According to PET-OMat-S (machine-learned potential), tetragonal SmAg₂Ge₂ in I4/mmm has a unit cell volume (10 atoms) of 204.4 Å³. According to PBEsol, cubic ZnO (zinc oxide) in F4̄3m has a cell volume (8 atoms) of 94.27 Å³. At the r²SCAN level, cubic NiCuZn₂ in Fm3̄m shows a unit cell volume of 191.7 Å³ and a number of formula units Z of 4. At the mBEEF level, tetragonal SnSiAs₂ in I4̄2d shows a unit cell volume of 388.7 Å³ and a number of formula units Z of 4. According to MACE-MPA-0 (machine-learned potential), NaCl-type thorium mononitride has a volume of the conventional unit cell of 139.5 Å³ and a number of formula units Z of 4. At the PET-MAD-S 1.6 (machine-learned potential) level, CdAs in Fm-3m shows a cell volume V (Z = 4) of 175.1 Å³. According to HISS, tetragonal SrCuGa in P4/nmm has a unit-cell volume of 145.1 Å³, a number of atoms in the cell of 6 and a volume per atom of 24.18 Å³. According to PBE, monoclinic RuNi₃Ge₂Si₂ in Pm has a cell volume (8 atoms) of 107.2 Å³. At the r²SCAN level, orthorhombic CsNa₅Hg₃ in Cmcm shows a volume of the unit cell (36 atoms) of 1264 Å³. At the r²SCAN level, orthorhombic Y₆Rh₂In in Immm shows a unit cell volume of 947.2 Å³ and a number of atoms in the cell of 36. At the PET-OMAD-S (machine-learned potential) level, orthorhombic Cd₃S₂Te in Immm shows a unit cell volume of 265.9 Å³ and a number of atoms in the cell of 12. At the N12 level, γ-tellurium dioxide in P2₁2₁2₁ shows a conventional cell volume of 189.9 Å³, a number of atoms in the cell of 12 and a volume per atom of 15.82 Å³. According to PET-OMat-S (machine-learned potential), orthorhombic Ti₂PbSi in Pmn2₁ has a cell volume V of 151.2 Å³ and a number of formula units Z of 2. According to PBEsol, monoclinic MgCd₃Te₄ in Cc has a unit cell volume of 1089 Å³ and a number of formula units Z of 4. At the r²SCAN level, trigonal BaTiAs₂O₈ in P3̄ shows a unit-cell volume (Z = 1) of 172.9 Å³. According to LDA, PbGeSe2 in P21/m has a cell volume of 196.8 Å³ and a number of atoms in the cell of 8. At the r²SCAN level, hexagonal CuZr₂N₃ in P6₃/mcm shows a unit cell volume (Z = 2) of 150.5 Å³ and a volume per atom of 12.54 Å³. At the HSE06 level, Ca2AlNbO6 in P21/c shows a unit-cell volume of 220.4 Å³ and a number of atoms in the cell of 20. At the PBEsol level, tetragonal Pt₄CoNi in P4/nmm shows a unit cell volume (Z = 2) of 163.5 Å³. According to SevenNet-0 (machine-learned potential), orthorhombic HfIr₂Pt in Cmmm has a cell volume (Z = 2) of 126.8 Å³. At the r²SCAN level, orthorhombic Hf₁₀Pt₃B₁₇ in Cmcm shows a unit cell volume (Z = 4) of 1316 Å³. At the r²SCAN level, monoclinic BaPdTe₂O₆ in C2/c shows a unit cell volume of 737.3 Å³ and a number of formula units Z of 4. At the HSE06 level, HgZnS2 in P3m1 shows a unit-cell volume of 91.40 Å³, a number of formula units Z of 1 and a volume per atom of 22.85 Å³. According to B1WC, Li2ZrF6 in P-31m has a volume of the conventional unit cell of 98.22 Å³ and a number of formula units Z of 1.